Within DFT-r2SCAN, MnCo4Ga3 (Pmmm) is found to have a √⟨v_F²⟩ of 3.91 10⁵ m/s, a plasma frequency along the a axis of 3.94 eV, an ω_p,b of 3.65 eV and an ω_p (E ∥ c) of 2.32 eV.

TiW (Fd-3m) was studied in DFT-r2SCAN, where its √⟨v_F²⟩ equals 4.30 10⁵ m/s, its plasma frequency along the a axis equals 6.49 eV, its ω_p,b equals 6.49 eV and its ω_p (E ∥ c) equals 6.49 eV.

Within DFT-r2SCAN, scandium polonide (ScPo) (P63/mmc) is found to have a √⟨v_F²⟩ of 3.01 10⁵ m/s, a plasma frequency along the a axis of 2.03 eV, an ω_p,b of 2.03 eV and an ω_p (E ∥ c) of 3.01 eV.

Ba2IrAu (P-3m1) was studied in DFT-r2SCAN, where its √⟨v_F²⟩ equals 4.71 10⁵ m/s, its plasma frequency along the a axis equals 2.03 eV, its ω_p,b equals 2.03 eV and its ω_p (E ∥ c) equals 2.69 eV.

Within DFT-r2SCAN, cadmium monoxide (CdO) (Pm-3m) is found to have a √⟨v_F²⟩ of 2.87 10⁵ m/s, a plasma frequency along the a axis of 1.11 eV, an ω_p,b of 1.11 eV and an ω_p (E ∥ c) of 1.11 eV.